{"formula": "DyRe₂", "sg": "P6₃/mmc", "xc": "r2SCAN meta-GGA", "states at Fermi level with spin-orbit coupling [per eV per atom]": 0.71}
{"formula": "LiAgF₂", "sg": "C2/m", "xc": "r2SCAN meta-GGA", "hole mass (along b) [m_e]": 1.2, "hole mass (at 21° from [101]) [m_e]": 2.3, "hole mass (at 12° from [10−1]) [m_e]": 3.5}
{"formula": "YZr2Rh3", "sg": "P4/mmm", "xc": "r2SCAN meta-GGA", "plasma frequency [eV]": 5.27, "rms Fermi velocity [×10⁵ m/s]": 5.12, "resistivity times mean free path [×10⁻¹⁶ Ω m²]": 9.41, "lowest plasma frequency [eV]": 5.08, "highest plasma frequency [eV]": 5.36, "resistivity times mean free path along best axis [×10⁻¹⁶ Ω m²]": 9.10}
{"formula": "Co₂NiPd", "sg": "P4/nmm", "xc": "r2SCAN meta-GGA", "resistivity times mean free path along worst axis [×10⁻¹⁶ Ω m²]": 14.7, "spin polarisation of current [%]": 55}
{"formula": "CoInSn₄", "sg": "C2/c", "xc": "r2SCAN meta-GGA", "nearest neighbours (Co–Sn) [Å]": 2.65, "nearest neighbours (In–In) [Å]": 3.07}
{"formula": "Na₂CeCu₂Te₄", "sg": "C2/m", "xc": "r²SCAN+rVV10", "sizes of spin moments (with spin-orbit coupling, Ce) [μB]": 0.43}
{"formula": "RhCuAl4", "sg": "P3m1", "xc": "PET-OMAD-S (machine-learned potential)", "lowest optical phonon at the zone centre (negative if imaginary) [cm⁻¹]": 43.82}
{"formula": "Pt₃GeBi₂", "sg": "Cmcm", "xc": "r2SCAN meta-GGA", "width of hyperbolic range [eV]": 0.00, "mean interband ε2 from 800 to 2500 nm": 69}
{"formula": "Cu5AlSi2", "sg": "Pbam", "xc": "HSE06 hybrid DFT", "calculated band gap [eV]": 0.0}
{"formula": "KAcSnS₃", "sg": "P2₁/m", "xc": "r²SCAN+rVV10", "energy of formation [eV per atom]": -1.6}
{"formula": "RbAuSe", "sg": "Cmcm", "case": "small electron polaron", "xc": "r²SCAN+rVV10", "remark": "no self-trapped carrier was found", "trapping energy [eV]": 0.00}
{"formula": "ScVFe", "sg": "Imma", "xc": "r2SCAN meta-GGA", "interband ε2 (0.5 eV)": 52, "interband ε2 (0.75 eV)": 47, "interband ε2 (1 eV)": 47, "interband ε2 (1.25 eV)": 39, "interband ε2 (1.5 eV)": 37, "interband ε2 (2 eV)": 23}